First-principles data

CaFeIn₄ (Pmma, no. 51) by r2SCAN -> mean atoms-in-molecules (AIM) basin volume for Ca 15.6 Å3, mean atoms-in-molecules (AIM) basin volume for Fe 17.0 Å3, mean atoms-in-molecules (AIM) basin volume for In 26.6 Å3
Y₂Zn₃ (Immm, no. 71) by r2SCAN -> mean atoms-in-molecules (AIM) basin volume for Y 18.1 Å3, mean atoms-in-molecules (AIM) basin volume for Zn 23.0 Å3
HfCrSi (Pnma, no. 62) by r2SCAN -> mean atoms-in-molecules (AIM) basin volume for Hf 14.4 Å3, mean atoms-in-molecules (AIM) basin volume for Cr 13.1 Å3, mean atoms-in-molecules (AIM) basin volume for Si 19.9 Å3
InMo₄Se₈ (F4̄3m, no. 216) by r2SCAN -> mean atoms-in-molecules (AIM) basin volume for In 19.7 Å3, mean atoms-in-molecules (AIM) basin volume for Mo 14.5 Å3, mean atoms-in-molecules (AIM) basin volume for Se 25.4 Å3
ordered YGe₀.₅Si₀.₅ (Amm2, no. 38) by r2SCAN -> mean atoms-in-molecules (AIM) basin volume for Y 16.9 Å3, mean atoms-in-molecules (AIM) basin volume for Ge 27.8 Å3, mean atoms-in-molecules (AIM) basin volume for Si 27.4 Å3
Fe(HF₂)F₂ (C2/c, no. 15) by r2SCAN+U+rVV10 -> mean atoms-in-molecules (AIM) basin volume for Fe 7.3 Å3, mean atoms-in-molecules (AIM) basin volume for H 0.8 Å3, mean atoms-in-molecules (AIM) basin volume for F 13.8 Å3
BaSn2Bi2 (R-3m) by r2SCAN+rVV10 -> mean atoms-in-molecules (AIM) basin volume for Ba 30.6 Å3, mean atoms-in-molecules (AIM) basin volume for Sn 30.0 Å3, mean atoms-in-molecules (AIM) basin volume for Bi 43.7 Å3
garnet-type Li₃Nd₃W₂O₁₂ by r2SCAN -> mean atoms-in-molecules (AIM) basin volume for Li 2.9 Å3, mean atoms-in-molecules (AIM) basin volume for Nd 15.9 Å3, mean atoms-in-molecules (AIM) basin volume for W 8.6 Å3, mean atoms-in-molecules (AIM) basin volume for O 14.2 Å3
CaIrGaSn (C2/m) by r2SCAN -> mean atoms-in-molecules (AIM) basin volume for Ca 13.9 Å3, mean atoms-in-molecules (AIM) basin volume for Ir 26.3 Å3, mean atoms-in-molecules (AIM) basin volume for Ga 18.9 Å3, mean atoms-in-molecules (AIM) basin volume for Sn 24.3 Å3
PdIr₂S₄ (Pnma, no. 62) by r2SCAN -> mean atoms-in-molecules (AIM) basin volume for Pd 18.5 Å3, mean atoms-in-molecules (AIM) basin volume for Ir 16.1 Å3, mean atoms-in-molecules (AIM) basin volume for S 17.6 Å3
FeIrBr₆ (P3̄1c, no. 163) by r2SCAN+U+rVV10 -> mean atoms-in-molecules (AIM) basin volume for Fe 10.4 Å3, mean atoms-in-molecules (AIM) basin volume for Ir 16.2 Å3, mean atoms-in-molecules (AIM) basin volume for Br 31.0 Å3
Ru₂GaB₂ (I4/mmm, no. 139) by r2SCAN -> mean atoms-in-molecules (AIM) basin volume for Ru 14.6 Å3, mean atoms-in-molecules (AIM) basin volume for Ga 11.3 Å3, mean atoms-in-molecules (AIM) basin volume for B 6.7 Å3
SrCeAs₂ (P6₃/mmc, no. 194) by r2SCAN+rVV10 -> mean atoms-in-molecules (AIM) basin volume for Sr 20.5 Å3, mean atoms-in-molecules (AIM) basin volume for Ce 20.7 Å3, mean atoms-in-molecules (AIM) basin volume for As 36.1 Å3
Ba₆PtAu₅ (Cmmm, no. 65) by r2SCAN -> mean atoms-in-molecules (AIM) basin volume for Ba 26.8 Å3, mean atoms-in-molecules (AIM) basin volume for Pt 35.6 Å3, mean atoms-in-molecules (AIM) basin volume for Au 35.1 Å3
ScPt₆Cu₅ (P2/m, no. 10) by r2SCAN -> mean atoms-in-molecules (AIM) basin volume for Sc 8.9 Å3, mean atoms-in-molecules (AIM) basin volume for Pt 17.8 Å3, mean atoms-in-molecules (AIM) basin volume for Cu 10.5 Å3
MgPd2P (Pnma) by r2SCAN -> mean atoms-in-molecules (AIM) basin volume for Mg 6.0 Å3, mean atoms-in-molecules (AIM) basin volume for Pd 19.7 Å3, mean atoms-in-molecules (AIM) basin volume for P 16.5 Å3
NaTlP₂O₇ (P1̄, no. 2) by r2SCAN -> mean atoms-in-molecules (AIM) basin volume for Na 8.9 Å3, mean atoms-in-molecules (AIM) basin volume for Tl 15.2 Å3, mean atoms-in-molecules (AIM) basin volume for P 2.8 Å3, mean atoms-in-molecules (AIM) basin volume for O 15.5 Å3
ScHf₃Zn₈ (P3m1, no. 156) by r2SCAN -> mean atoms-in-molecules (AIM) basin volume for Sc 12.0 Å3, mean atoms-in-molecules (AIM) basin volume for Hf 17.3 Å3, mean atoms-in-molecules (AIM) basin volume for Zn 16.4 Å3
RbBeInI4 (P21/m) by r2SCAN+rVV10 -> mean atoms-in-molecules (AIM) basin volume for Rb 30.5 Å3, mean atoms-in-molecules (AIM) basin volume for Be 2.6 Å3, mean atoms-in-molecules (AIM) basin volume for In 31.1 Å3, mean atoms-in-molecules (AIM) basin volume for I 50.1 Å3
V4Cr2Ga3N3 (C2/c) by r2SCAN -> mean atoms-in-molecules (AIM) basin volume for V 9.5 Å3, mean atoms-in-molecules (AIM) basin volume for Cr 10.3 Å3, mean atoms-in-molecules (AIM) basin volume for Ga 17.4 Å3, mean atoms-in-molecules (AIM) basin volume for N 9.7 Å3
Sr3SiP4 (Pnma) by r2SCAN -> mean atoms-in-molecules (AIM) basin volume for Sr 19.7 Å3, mean atoms-in-molecules (AIM) basin volume for Si 10.5 Å3, mean atoms-in-molecules (AIM) basin volume for P 31.8 Å3
Hf₅Ru₄Al (P4/mmm, no. 123) by r2SCAN -> mean atoms-in-molecules (AIM) basin volume for Hf 13.7 Å3, mean atoms-in-molecules (AIM) basin volume for Ru 21.1 Å3, mean atoms-in-molecules (AIM) basin volume for Al 19.1 Å3
Ti₄AgGaC₂ (P6₃/mmc, no. 194) by r2SCAN -> mean atoms-in-molecules (AIM) basin volume for Ti 9.9 Å3, mean atoms-in-molecules (AIM) basin volume for Ag 23.2 Å3, mean atoms-in-molecules (AIM) basin volume for Ga 21.9 Å3, mean atoms-in-molecules (AIM) basin volume for C 13.1 Å3
Gd₂MnSbO₇ (Imma, no. 74) by r2SCAN+U -> mean atoms-in-molecules (AIM) basin volume for Gd 14.2 Å3, mean atoms-in-molecules (AIM) basin volume for Mn 8.2 Å3, mean atoms-in-molecules (AIM) basin volume for Sb 9.0 Å3, mean atoms-in-molecules (AIM) basin volume for O 13.1 Å3
CdGaICl₄ (C2/m, no. 12) by r2SCAN+rVV10 -> mean atoms-in-molecules (AIM) basin volume for Cd 19.4 Å3, mean atoms-in-molecules (AIM) basin volume for Ga 10.8 Å3, mean atoms-in-molecules (AIM) basin volume for I 44.3 Å3, mean atoms-in-molecules (AIM) basin volume for Cl 31.4 Å3
Ti₂Co₄Al₃ (P3̄m1, no. 164) by r2SCAN -> mean atoms-in-molecules (AIM) basin volume for Ti 9.6 Å3, mean atoms-in-molecules (AIM) basin volume for Co 17.4 Å3, mean atoms-in-molecules (AIM) basin volume for Al 8.8 Å3
quaternary Heusler MnCoNiSn (F4̄3m, no. 216) by r2SCAN -> mean atoms-in-molecules (AIM) basin volume for Mn 11.4 Å3, mean atoms-in-molecules (AIM) basin volume for Co 13.1 Å3, mean atoms-in-molecules (AIM) basin volume for Ni 13.5 Å3, mean atoms-in-molecules (AIM) basin volume for Sn 17.1 Å3
Ba₂LaNbO₆ (R3̄, no. 148) by r2SCAN -> mean atoms-in-molecules (AIM) basin volume for Ba 23.8 Å3, mean atoms-in-molecules (AIM) basin volume for La 17.8 Å3, mean atoms-in-molecules (AIM) basin volume for Nb 8.9 Å3, mean atoms-in-molecules (AIM) basin volume for O 14.6 Å3
MnCo₃As₄ (P2/m, no. 10) by r2SCAN -> mean atoms-in-molecules (AIM) basin volume for Mn 10.9 Å3, mean atoms-in-molecules (AIM) basin volume for Co 10.9 Å3, mean atoms-in-molecules (AIM) basin volume for As 18.3 Å3
Sr₂Pd₄Ga₃ (Cmce, no. 64) by r2SCAN -> mean atoms-in-molecules (AIM) basin volume for Sr 17.6 Å3, mean atoms-in-molecules (AIM) basin volume for Pd 22.0 Å3, mean atoms-in-molecules (AIM) basin volume for Ga 16.6 Å3
CaCuZn3 (Cmcm) by r2SCAN -> mean atoms-in-molecules (AIM) basin volume for Ca 14.2 Å3, mean atoms-in-molecules (AIM) basin volume for Cu 15.8 Å3, mean atoms-in-molecules (AIM) basin volume for Zn 18.6 Å3
CeTa₃O₉ (C2/m, no. 12) by r2SCAN+U -> mean atoms-in-molecules (AIM) basin volume for Ce 17.2 Å3, mean atoms-in-molecules (AIM) basin volume for Ta 8.9 Å3, mean atoms-in-molecules (AIM) basin volume for O 12.5 Å3